Simulation summary

Q: What does DFT (r2SCAN) give for MnIrGa (I-4m2)?
A: The mean ε2 of the transitions between bands from 800 to 2500 nm is 30.5, the mean absorption of a small sphere in water from 700 to 1350 nm is 3.5 μm² per μm³ and the mean absorption of a small sphere in water from 400 to 700 nm is 11.4 μm² per μm³.

Task: estimate the DFT (r2SCAN) result for Sr2ScPd7P3 (I-4m2).
Answer: mean ε2 of the transitions between bands from 800 to 2500 nm 30.6, mean absorption of a small sphere in water from 700 to 1350 nm 6.5 μm² per μm³ and mean absorption of a small sphere in water from 400 to 700 nm 20.7 μm² per μm³

Q: What does DFT (r2SCAN) give for KBaBi2O6 (Fm-3m)?
A: The mean ε2 of the transitions between bands from 800 to 2500 nm is 0.0, the mean absorption of a small sphere in water from 700 to 1350 nm is 36.2 μm² per μm³ and the mean absorption of a small sphere in water from 400 to 700 nm is 9.6 μm² per μm³.